DFT results

CuAu$_{2}$GeP$_{2}$ (P-1) / r2SCAN+rVV10 / volume of the unit cell (Z = 12): 1288 Å³